Computed values

Y2ZrInO (P4/mmm) by DFT (r2SCAN) -> interband contribution to ε_2 at 3 eV 9.9, interband contribution to ε_2 at 5 eV 6.9
orthorhombic Na₃PdH₄ (Pmn2₁) by DFT (r2SCAN) -> V_zz(Pd) 8.60 ×10²¹ V/m², asymmetry parameter η of the Pd EFG tensor 0.10, absolute value of eQV_zz/h at the palladium nucleus 137 MHz, highest nuclear quadrupole resonance frequency of palladium 41.1 MHz